DFT results

* Cl2 I2 Ta1 (space group No. 71): r²SCAN+rVV10 me* 2.10 m_e
* Br2 Se2 V1 (space group No. 2): r²SCAN+rVV10 me* 6.00 m_e
* CdY2O4 (space group Cmcm): vdW-DF-cx me* 0.38 m_e
* Mg2Zn3Se5 (space group I-4m2): TM me* 0.15 m_e
* Hg1 Se4 Si1 Tl2 (space group No. 121): r²SCAN+rVV10 me* 0.51 m_e
* Ba1 Se3 Si1 (space group No. 14): r²SCAN+rVV10 me* 2.20 m_e
* Ca2Al(OH)6Br·2H2O (space group No. 2): r²SCAN+rVV10 me* 0.50 m_e
* Ag2 F6 Ni1 Pd1 (space group No. 2): r²SCAN+U me* 10.00 m_e
* CaLa2ThN4 (space group I4/mmm): r2SCAN me* 0.37 m_e
* Br3 Cl4 Cs4 I1 Sr2 (space group No. 38): MGGAC me* 0.42 m_e
* SrNiPaS3 (space group Cmcm): r2SCAN me* 2.30 m_e
* As1 Ca2 Mg1 Sb1 (space group No. 36): r2SCAN me* 0.34 m_e
* thortveitite-type In2Ge2O7: HSE06 with spin-orbit coupling where it matters, over all directions me* 0.29 m_e
* CuCNS (space group P63mc), -2.4% uniaxial strain along [1-100]: WC me* 0.77 m_e
* F8 La1 Sr2 (space group No. 71): r2SCAN me* 5.90 m_e
* Ag2TeI4 (space group I4/m): r²SCAN+D3(BJ)-ATM me* 0.73 m_e
* Al2 Mg1 Se2 Te2 (space group No. 5): LDA me* 0.23 m_e
* Ba2OSe (space group Pmn21): r²SCAN+rVV10 me* 0.49 m_e
* C5H5AgO4 (space group No. 4): r²SCAN+rVV10 me* 8.20 m_e
* F1 P1 S3 Se2 (space group No. 1): LDA (remark: doubtful: it relaxed to a cell whose proportions differ from the given one's by over 8%) me* 0.95 m_e
* zircon-type LuPO4 (space group I41/amd): r2SCAN me* 0.48 m_e
* O2 Si1 (space group No. 4), applied [100]–[010] shear of +4.5%: r2SCAN me* 0.55 m_e; vs lab value: O2 Si1 (amorphous): electron mass 0.5 m_e (film, tunnelling effective mass, thermally grown thin oxide, Fowler-Nordheim tunnelling)
* Pb5SSe3Te (space group I4mm): revTPSS me* 0.56 m_e
* Cu4 F6 O1 (space group No. 1): r2SCAN me* 9.60 m_e